Calculated properties

LaNiIn4 (space group Cmcm) was studied in r²SCAN, where its vibrational entropy (50 K) equals 40.8 J/(mol K), its vibrational entropy (100 K) equals 109.2 J/(mol K), its vibrational entropy (200 K) equals 200.4 J/(mol K), its vibrational entropy (298 K) equals 258.0 J/(mol K), its vibrational entropy (600 K) equals 361.2 J/(mol K) and its vibrational entropy (1000 K) equals 437.4 J/(mol K).

Within r²SCAN, intermetallic RuIr7 (space group Fm-3m, #225) is found to have an energy above hull of 6 meV/atom, a cohesive energy of 7.05 eV/atom, a states at Fermi level of 0.83 per eV per atom, an unenhanced Sommerfeld coefficient of 15.60 mJ/(mol K²), a density of 21.26 g/cm³ and a formation energy with spin-orbit coupling of -0.032 eV/atom.